First-principles data

When monoclinic Sr4O3F2 (space group C2/m) is calculated with r2SCAN shifted to the HSE06 gap, the refractive index at 589 nm in a direction 50° from the a axis is 1.68, the refractive index n for 589 nm light polarised at 16° to the c axis is 1.69 and the refractive index nb at 589 nm is 1.69. When monoclinic NaSrVO4 (sodium strontium vanadium oxide) (space group P21/c) is calculated with r2SCAN shifted to the HSE06 gap, the refractive index n for 589 nm light polarised at 23° to the c axis is 1.89, the refractive index nb at 589 nm is 1.89 and the refractive index at 589 nm in a direction 50° from the a axis is 1.90. We ran r2SCAN shifted to the HSE06 gap on Sr3PrRhO6 (space group R-3c) and found that its refractive index perpendicular to the c axis at 589 nm is 2.07 and its refractive index n in the crystallographic c direction at λ = 589 nm is 2.20. We ran r2SCAN+U+rVV10 shifted to the HSE06 gap on monoclinic C6H8FeKN3O10 (space group P2/c) and found that its refractive index nb at 589 nm is 0.43, its refractive index n for 589 nm light polarised at 50° to the c axis is 1.46 and its refractive index at 589 nm in a direction 34° from the a axis is 1.71. When monoclinic Gd3YAl4O12 (gadolinium yttrium aluminum oxide) (space group Pm) is calculated with r2SCAN shifted to the HSE06 gap, the refractive index nb at 589 nm is 1.91, the refractive index n in the crystallographic c direction at λ = 589 nm is 1.92 and the na(589 nm) is 1.93. We ran r2SCAN+rVV10 shifted to the HSE06 gap on tetragonal Na4SnSe4 (sodium tin selenide) (space group P-421c) and found that its refractive index perpendicular to the c axis at 589 nm is 2.33 and its refractive index n in the crystallographic c direction at λ = 589 nm is 2.35. We ran r2SCAN+U shifted to the HSE06 gap on trigonal TlMnGaF6 (thallium manganese gallium fluoride) (space group P312) and found that its refractive index perpendicular to the c axis at 589 nm is 1.55 and its refractive index n in the crystallographic c direction at λ = 589 nm is 1.54. When monoclinic AlP2O6F (space group C2/c) is calculated with r2SCAN shifted to the HSE06 gap, the refractive index n in the crystallographic c direction at λ = 589 nm is 1.52, the refractive index nb at 589 nm is 1.53 and the index of refraction for 589 nm light polarized perpendicular to the bc-plane is 1.55. When monoclinic C13H17BCl2N2 (space group Cc) is calculated with r2SCAN+rVV10 shifted to the HSE06 gap, the refractive index nb at 589 nm is 1.69, the refractive index at 589 nm in a direction 29° from the a axis is 1.74 and the refractive index n for 589 nm light polarised at 49° to the c axis is 1.83. When monoclinic CsC4O2N2H3S (space group C2/m) is calculated with r2SCAN shifted to the HSE06 gap, the refractive index at 589 nm in a direction 23° from the a axis is 1.55, the refractive index nb at 589 nm is 1.95 and the refractive index n for 589 nm light polarised at 12° to the c axis is 1.98. We ran r2SCAN shifted to the HSE06 gap on triclinic KCuHF6 (space group P1) and found that its n (λ = 589 nm, E at 46° to b) is 1.71, its refractive index n for 589 nm light polarised at 48° to the c axis is 1.88 and its n (λ = 589 nm, E at 48° to b) is 1.92. We ran r2SCAN shifted to the HSE06 gap on monoclinic K2Cd3O4 (potassium cadmium oxide) (space group C2/c) and found that its refractive index n for 589 nm light polarised at 4° to the c axis is 2.15, its refractive index nearly perpendicular to (100) at a wavelength of 589 nm is 2.21 and its refractive index nb at 589 nm is 2.31.